DFT results

Crystal & Method & Highest vibration at Γ, with the longitudinal shift [cm⁻¹] \\
\hline
zircon-type GdO₄V & r2SCAN+U, with HSE06's ε∞ & 969 \\